According to r2SCAN, Cu₂Zr₂O₅ (#71) has a net magnetic moment μ of 0.00 μ_B/atom.

According to r2SCAN, Ti₂NbAuN (#123) has a magnitude of the Nb quadrupole coupling constant of 105 MHz, a highest nuclear quadrupole resonance frequency of niobium of 17.5 MHz, a nitrogen electric field gradient (Vzz) of -0.23 ×10²¹ V/m², an asymmetry parameter of the electric field gradient at N of 0.00, a magnitude of the N quadrupole coupling constant of 0.113 MHz and a highest nuclear quadrupole resonance frequency of nitrogen of 0.085 MHz.

According to r2SCAN+rVV10, an orthorhombic Rb₂S₃(010)/tetragonal ZnGa₂S₄(100) stack has a separation work of 0.397 J m-2, a minimum distance across the interface d_min of 2.38 Å and a dipole-induced potential shift at the interface of -1.66 eV.

At the r2SCAN+U level, K₂CuFeCl₆ (#225) shows a me* of 0.94 m0.

According to PBEsol, TaTiNb₄Si₄ (#83) has a D(E) averaged from about 0.4 eV below to about 0.4 eV above EF of 0.517 states/eV per atom, a modulus of rigidity (Hill average) of 130.5 GPa, a Hill Young's modulus EH of 322.2 GPa, a maximum zone-centre phonon frequency ω_max of the modelled cell of 481.6 cm⁻¹, a mixing energy relative to TiNb₂Si₂ and TaNb₂Si₂ in the P4/mbm structure of -2.519 meV atom⁻¹ and a Voigt-Reuss-Hill Poisson ratio ν_VRH of 0.235.

According to r2SCAN, a slab cut parallel to the (100) plane of La₂Ru₂Ga₂C (around 13 Å in thickness, indices relative to the ordered structure's axes, outermost Ga exchanged for Al) has a D(E) averaged from about 0.2 eV below to about 0.2 eV above EF of 0.591 states/eV per atom.

According to r2SCAN+rVV10, Cs₂PaSe₃ (#63) has a me* of 36.00 m0.

At the r2SCAN level, Fe4Rh5Cu (P4/mmm) shows a ρλ along the worst axis of 24.7 ×10⁻¹⁶ Ω m² and a spin polarization P of the electric current of 70 %.